Computed values

Crystal & Symmetry & Method & Volume of the unit cell (24 atoms) [Å³] & Volume per atom [Å³] \\
\hline
Rb6Tl3AsP2 & C2 & r2SCAN & 929.9 & 38.75 \\